Calculated properties

formula; space group; functional; cell volume V [Å³]; number of atoms in the cell
Na2Ni3; C2/m, no. 12; PBEsol; 166.6; 10
MgZnO2; P3m1; PBE; 98.28; 8